{"compound": "Ag2CdMg5Y8", "space_group": "I4/mmm, #139", "method": "r²SCAN", "cell volume V [Å³]": 843.9, "number of atoms in the cell": 32}